Simulation summary

compound, space group, functional, volume [Å³/atom]
Sn2NaCsSb2, P-3m1, r²SCAN, 35.9
Al3Co, C2/m, r²SCAN, 14.2